Compound & Space group & Theory & Result \\
\hline
ZrWSe$_4$ & P2/m, monoclinic & r²SCAN+rVV10 & volume of the conventional unit cell 135.4 Å³; number of formula units Z 1 \\
La3YIr2 & C2/m & DFT (r2SCAN) & volume of the unit cell 751.9 Å³; number of formula units Z 4 \\
Ga4B3N7 & R3 & MACE-MPA-0 (machine-learned potential) & unit cell volume (hexagonal axes, 42 atoms) 368.9 Å³; volume per atom 8.783 Å³ \\
CaHe$_2$SnF$_6$ & Fm$\bar{3}$m, cubic & DFT (r2SCAN) & unit cell volume 599.9 Å³; number of atoms in the cell 40; volume per atom 15.00 Å³ \\
WMoSe$_2$Te$_2$ & Pmn2$_1$, orthorhombic & PET-MAD-S 1.6+D3(BJ) (machine-learned potential) & unit cell volume 279.4 Å³; number of atoms in the cell 12 \\
V & P6/mmm & DFT-PBEsol & unit cell volume (3 atoms) 39.37 Å³; volume per atom 13.12 Å³ \\
PbCaRu$_2$O$_6$ & I$\bar{4}$2m, tetragonal & MACE-MPA-0 (machine-learned potential) & unit cell volume 246.9 Å³; number of atoms in the cell 20 \\
Hf$_6$Co$_3$NiSi$_6$ & Cm, monoclinic & r²SCAN+rVV10 & unit cell volume 475.9 Å³; number of atoms in the cell 32 \\
UNi$_4$Al & F$\bar{4}$3m, cubic & DFT (r2SCAN) & cell volume V (Z = 4) 321.1 Å³ \\
Zr2Co2Ga3Al7 & Pmm2 & DFT (r2SCAN) & unit cell volume (14 atoms) 221.8 Å³; volume per atom 15.84 Å³ \\
PtAu(SO$_4$)$_2$ & C2/m, monoclinic & DFT (r2SCAN) & unit cell volume 354.5 Å³; number of formula units Z 2 \\
LiBiMoO$_6$ & Imma, orthorhombic & PET-MAD-S 1.6+D3(BJ) (machine-learned potential) & volume of the unit cell (Z = 4) 564.3 Å³ \\
GaSbTeO$_6$ & P312, trigonal & MACE-MPA-0 (machine-learned potential) & unit cell volume (9 atoms) 138.6 Å³ \\
W$_2$SSe$_3$ & Imm2, orthorhombic & r²SCAN+D3(BJ) & unit cell volume 478.3 Å³; number of atoms in the cell 24 \\
ZrGeTe4 & Cmc21 & PET-MAD-S 1.6+D3(BJ) (machine-learned potential) & volume of the conventional unit cell 709.4 Å³; number of formula units Z 4 \\
SbGaS$_3$ & R3m, rhombohedral & HSE06+D3 & volume of the unit cell (hexagonal axes, 15 atoms) 323.0 Å³ \\
L12 VPd$_3$ & - & DFT (r2SCAN) & cell volume V (Z = 1) 58.17 Å³; volume per atom 14.54 Å³ \\
Y$_2$Co$_2$In & Immm, orthorhombic & DFT-PBEsol & cell volume V 190.8 Å³; number of formula units Z 2 \\
CsKWF$_6$ & I$\bar{4}$m2, tetragonal & WC & cell volume V 344.9 Å³; number of atoms in the cell 18; volume per atom 19.16 Å³ \\
InAuNiSn & P3m1, trigonal & DFT-PBE & cell volume V 81.03 Å³; number of formula units Z 1 \\
BaSrSi$_4$ & F$\bar{4}$3m, cubic & MS-PBEl & unit cell volume (24 atoms) 596.3 Å³ \\
BaSr5Si2O10 & Fmm2 & DFT-PBEsol & volume of the conventional unit cell 1042 Å³; number of atoms in the cell 72; volume per atom 14.47 Å³ \\
titanium & Fm$\bar{3}$m, cubic & DFT-PBEsol & unit-cell volume (4 atoms) 66.63 Å³ \\
ZrTaPd$_{14}$ & P4/mmm, tetragonal & DFT (r2SCAN) & unit cell volume 244.8 Å³; number of formula units Z 1 \\
tetragonal LaTeSe2O & P4/nmm & DFT-PBEsol & conventional cell volume 231.2 Å³; number of atoms in the cell 10 \\
La$_3$RuZn$_2$ & P4/mmm, tetragonal & DFT-PBEsol & cell volume V 144.0 Å³; number of formula units Z 1; volume per atom 24.01 Å³ \\
Mg3HgSe4 & P-43m & DFT-PBEsol & volume of the unit cell 214.4 Å³; number of formula units Z 1; volume per atom 26.80 Å³ \\
S & C2 & rev-vdW-DF2 & unit-cell volume (16 atoms) 444.3 Å³; volume per atom 27.77 Å³ \\
MnGeS$_4$ & C2/m, monoclinic & r²SCAN+rVV10 & volume of the conventional unit cell (Z = 2) 227.5 Å³ \\
B1 muriate of potash & - & SevenNet-0 (machine-learned potential) & cell volume (8 atoms) 258.7 Å³ \\
BaMgGe & P4/nmm, tetragonal & PET-OMAD-S (machine-learned potential) & cell volume (6 atoms) 167.3 Å³ \\
PbO & I4/m & DFT (r2SCAN) & unit-cell volume 381.7 Å³; number of formula units Z 8 \\